| crystal | space group | theory | result |
|---|---|---|---|
| tetragonal Ca$_{2}$Pt$_{4}$GaGe$_{3}$ | P$\bar{4}$m2 | DFT-r2SCAN | Ca-3d N(E$_{F}$) per eV per Ca atom 0.39; Pt-5d N(E$_{F}$) per eV per Pt atom 0.45; Ga-4s N(E$_{F}$) per eV per Ga atom 0.047; Ga-4p N(E$_{F}$) per eV per Ga atom 0.42; Ge-4s N(E$_{F}$) per eV per Ge atom 0.039; Ge-4p N(E$_{F}$) per eV per Ge atom 0.49 |
| triclinic Pd$_{5}$Pt$_{2}$Ag$_{2}$ | P$\bar{1}$ | DFT-r2SCAN | Pd-4d N(E$_{F}$) per eV per Pd atom 1.20; Pt-5d N(E$_{F}$) per eV per Pt atom 1.45; Ag-4d N(E$_{F}$) per eV per Ag atom 0.16 |